DFT results

orthorhombic Hf₃IrN [Cmcm]
functional: r2SCAN
ρ × λ (worst axis): 41.8 ×10⁻¹⁶ Ω m²

tetragonal MnAu₈ [I4/mmm]
functional: r2SCAN
ρ × λ (worst axis): 12.5 ×10⁻¹⁶ Ω m²

orthorhombic Fe₃B [Cmcm]
functional: r2SCAN
ρ × λ (worst axis): 12.1 ×10⁻¹⁶ Ω m²
degree of transport spin polarisation: 65 %

monoclinic MgPd₂ZnGa [P2₁/m]
functional: r2SCAN
ρ × λ (worst axis): 17.0 ×10⁻¹⁶ Ω m²

monoclinic Ag₂AuZn₆ [C2/c]
functional: r2SCAN
ρ × λ (worst axis): 12.8 ×10⁻¹⁶ Ω m²

tetragonal Sr₂Rh₄GaAs₃ [P-4m2]
functional: r2SCAN
ρ × λ (worst axis): 29.8 ×10⁻¹⁶ Ω m²

hexagonal Hf₅FeSn₃ [P6₃/mcm]
functional: r2SCAN
ρ × λ (worst axis): 43.2 ×10⁻¹⁶ Ω m²
degree of transport spin polarisation: -1 %

monoclinic PdAu₂Bi₄ [C2/m]
functional: r²SCAN+rVV10
ρ × λ (worst axis): 18.1 ×10⁻¹⁶ Ω m²

tetragonal FeCo₂Al₄ [I4/mmm]
functional: r2SCAN
ρ × λ (worst axis): 32.5 ×10⁻¹⁶ Ω m²
degree of transport spin polarisation: -47 %

orthorhombic Sr₂Au₃Sn₅ [Ibam]
functional: r2SCAN
ρ × λ (worst axis): 36.3 ×10⁻¹⁶ Ω m²

tetragonal Ti₂TaIn [P4/mmm]
functional: r2SCAN
ρ × λ (worst axis): 37.4 ×10⁻¹⁶ Ω m²

tetragonal AgAu₂GeTe₄ [I-42m]
functional: r²SCAN+rVV10
ρ × λ (worst axis): 30.8 ×10⁻¹⁶ Ω m²